Simulation summary

r2SCAN shifted to the HSE06 gap run on Ca3CdC4O12 [R32] finished: threshold energy for direct absorption of 1 per micrometer = 5.52 eV, computed absorption threshold measured from the band-gap energy = 0.25 eV, threshold energy for direct absorption of 10 per micrometer = 6.88 eV, α_dir(589 nm) = 0.00 per μm, ideal solar cell efficiency η (thickness L = 0.5 μm, direct absorption) = 0.0 %
r2SCAN shifted to the HSE06 gap run on Na2CaHfO4 [P2/m] finished: threshold energy for direct absorption of 1 per micrometer = 5.68 eV, computed absorption threshold measured from the band-gap energy = 0.34 eV, threshold energy for direct absorption of 10 per micrometer = 6.49 eV, α_dir(589 nm) = 0.00 per μm, ideal solar cell efficiency η (thickness L = 0.5 μm, direct absorption) = 0.0 %
r2SCAN+rVV10 shifted to the HSE06 gap run on PbFCl-type CaBrF [P4/nmm] finished: threshold energy for direct absorption of 1 per micrometer = 6.78 eV, computed absorption threshold measured from the band-gap energy = 0.19 eV, threshold energy for direct absorption of 10 per micrometer = 7.14 eV, α_dir(589 nm) = 0.00 per μm, ideal solar cell efficiency η (thickness L = 0.5 μm, direct absorption) = 0.0 %
r2SCAN+rVV10 shifted to the HSE06 gap run on C8H5F [P2_1/c] finished: threshold energy for direct absorption of 1 per micrometer = 4.59 eV, computed absorption threshold measured from the band-gap energy = 0.09 eV, threshold energy for direct absorption of 10 per micrometer = 4.65 eV, α_dir(589 nm) = 0.00 per μm, ideal solar cell efficiency η (thickness L = 0.5 μm, direct absorption) = 0.0 %